Q: What does r2SCAN meta-GGA give for Sr2IrPdAl4 [Amm2]?
A: The interband ε2 (3 eV) is 7.8 and the interband ε2 (5 eV) is 5.4.

Task: estimate the r2SCAN meta-GGA result for Al₂CaSrSi₂N₆ [P1] (remark: signs depend on the cell's orientation).
Answer: Pockels coefficient (r11) -1.42 pm/V, Pockels coefficient (r13) -0.43 pm/V, Pockels coefficient (r31) -0.37 pm/V, Pockels coefficient (r51) -0.32 pm/V, Pockels coefficient (r53) -0.32 pm/V and Pockels coefficient (r52) -0.29 pm/V

Task: estimate the r2SCAN+rVV10 result for Nb(100) on a ScAlN₂(010) [wurtzite (10-10)] substrate (remark: this method failed a lab check: work of separation).
Answer: work of separation 2.59 J/m²

Q: What does r2SCAN meta-GGA give for AlMn₃Ta₂ [P6₃/mmc]?
A: The unscreened plasma energy of free electrons is 1.92 eV, the lowest plasmon is 19.98 eV, the sunlight absorbed by an opaque piece is 41 %, the daylight through a 10 nm film is 18 % and the mean interband ε2 from 800 to 2500 nm is 47.

Task: estimate the r2SCAN meta-GGA result for V11Ga [Immm].
Answer: elastic constant (C44) 39.4 GPa, elastic constant (C55) 55.3 GPa and elastic constant (C66) 42.9 GPa

Q: What does GW (G₀W₀@HSE06) give for CaGeSe2 [Pm]?
A: The calculated smallest direct gap is 1.159 eV.

Task: estimate the r2SCAN+D3(BJ) result for CuAuLu₂ [Pmc2₁].
Answer: formation energy -0.59 eV/atom

Task: estimate the DFT (PBEsol) result for Al₃Ga₄N₃Sb₄ [R3m].
Answer: lowest optical phonon at the zone centre (negative if imaginary) 19.46 cm⁻¹

Q: What does r2SCAN meta-GGA give for LiAg3O2 [Ibam]?
A: The electronic permittivity is 6.87, the ionic permittivity is 2.71, the refractive index is 2.62, the birefringence is 0.116, the reflectance below the gap is 0.200 and the electronic polarisability is 13.3 Å³ per formula unit.

Q: What does r2SCAN meta-GGA give for a Ru₄YP₁₂(110) slab [Im3̄] (P-terminated, with 2 P beneath)?
A: The work function is 4.74 eV.

Q: What does r2SCAN meta-GGA give for a WMnN₂(0001) slab [P6₃/mmc]?
A: The surface energy is 1.68 J/m2.

Task: estimate the r2SCAN+rVV10 result for SrCaGe(100) on a PbS(100) substrate.
Answer: work of separation 1.10 J/m², shortest distance across 2.76 Å and interface dipole -1.43 eV